DFT results

crystal; space group; case; theory; magnetic moment [μB per atom]
AcBaFeO4; I4mm, #107; -; r2SCAN+U; 0.00
Ru4FeAl3; P4/mmm; -2.25% uniaxial strain along [001]; r2SCAN; 0.00